First-principles data

At the r2SCAN+rVV10 level, LiZr2Rh2CuPbSn in R3m, No. 160 shows a G-modulus of 42 GPa and an E of 114 GPa.

According to DFT (r2SCAN), LaPd2In in P63/mmc has a G-modulus of 30.8 GPa, an E of 82.8 GPa, a Poisson's ratio of 0.34, a calculated density of 8.76 g/cm^3, a bulk modulus B of 86.6 GPa and an elastic anisotropy index Aᵁ of 0.09.

According to DFT (r2SCAN), Sc5Ga2Sn in I4/mcm has a G-modulus of 47.6 GPa, an E of 118 GPa, a Poisson's ratio of 0.24, a calculated density of 4.63 g/cm^3, a bulk modulus B of 75.6 GPa and an elastic anisotropy index Aᵁ of 1.1.

According to DFT (r2SCAN), Ta8Nb2Al in P-1, No. 2 has a G-modulus of 51.6 GPa, an E of 142 GPa, a Poisson's ratio of 0.37, a calculated density of 14.1 g/cm^3, a bulk modulus B of 187 GPa and an elastic anisotropy index Aᵁ of 0.47.